Q: What does revPBE+D3 give for LuCo3 in R-3m, No. 166?
A: The a-axis length is 4.862 Å and the length of lattice vector c is 23.765 Å.
In experiments on it, a = 4.955, c = 24.101 Å (PuNi3 type, X-ray diffraction).

Q: What does r²SCAN+rVV10 give for NbZn4 in R-3m, No. 166 (constrained to the NbAu4 lattice)?
A: The average DOS within approximately ±0.2 eV of the Fermi level is 0.592 states/eV per atom.

Q: What does r²SCAN shifted to the HSE06 gap with spin–orbit coupling give for K3Bi3SnO8 in R-3m, No. 166?
A: The theoretical excess of the optical onset over the energy gap is 1.02 eV, the direct optical absorption onset E_onset at 10 μm⁻¹ is 3.42 eV, the absorption coefficient at 589 nm from direct transitions is 0.00 per μm and the ideal solar cell efficiency η (thickness L = 0.5 μm, direct absorption) is 4.1 %.

Q: What does PBEsol give for SrMgAuSi2 in I-4m2, No. 119?
A: The room-temperature resistivity is 12.9 micro-ohm cm.

Q: What does r²SCAN+rVV10 with HSE06 band edges give for MoSeTe/tungsten diselenide bilayer (remark: this method failed a lab check: barrier for holes)?
A: The band offset VBM(WSe2) − VBM(MoSeTe) is -0.211 eV.

Task: estimate the r²SCAN with HSE06 band edges result for Sr vacancy in BaSrZn2O2Se2 in P3m1 (in the growth that favours it most) (remark: further charges may be stable).
Answer: defect formation energy at the valence band maximum (q = +1) 3.40 eV, defect formation energy at the valence band maximum (q = 0) 4.45 eV, defect formation energy at the valence band maximum (q = -1) 4.58 eV and defect formation energy at the valence band maximum (q = -2) 5.87 eV

Task: estimate the r2SCAN result for AlVO4 in P-1, No. 2.
Answer: phonon frequency ω of the mode with the highest Raman intensity 1003 cm⁻¹, % of total integrated Raman intensity in the dominant peak 16, scattering efficiency of the strongest Raman-active phonon 140 ×10⁻⁹ per cm per sr, Raman efficiency summed over all modes 890 ×10⁻⁹ per cm per sr and average electronic contribution to the dielectric constant 3.61

Task: estimate the r²SCAN+U shifted to the HSE06 gap result for MnScF7 in P21.
Answer: long-wavelength index of refraction 1.65, clamped-ion dielectric permittivity ε(∞) 2.72, refractive index at a wavelength of 589 nm 1.68, double refraction at long wavelengths 0.066, birefringence value (Δn) at λ = 589 nm 0.072 and V_d 36

Q: What does r2SCAN give for the (100) surface of TiSnO4 in Pbca, No. 61?
A: The surface ionisation energy is 8.07 eV.

Q: What does r2SCAN give for La3Pt2Sn7 in Cmmm, No. 65?
A: The unscreened Drude plasma energy is 3.35 eV, the minimum principal-axis bare plasma energy ħω_p,min is 2.22 eV, the position of the lowest plasmon resonance is 12.89 eV, the Q_LSP (−ε′/ε″) at 633 nm is 0.12, the fraction of incident sunlight absorbed by an opaque specimen is 40 % and the T_vis of a 10 nm film is 21 %.

Q: What does r2SCAN give for MnNi2Cu in P4/mmm?
A: The shear modulus μ is 79.7 GPa, the tensile modulus is 207 GPa, the Poisson's coefficient ν is 0.30, the D_calc is 8.56 g/cm^3, the bulk modulus is 174 GPa and the universal anisotropy index A^U is 1.4.

Q: What does r2SCAN give for Li4GaOsO6 in C2, No. 5?
A: The m_e* is 6.20 mₑ.